First-principles data

Formula; Space group; Theory; Unit cell volume (8 atoms) [Å³]
Ru₃RhAl₄; P4/mmm, tetragonal; GGA-PBEsol; 105.2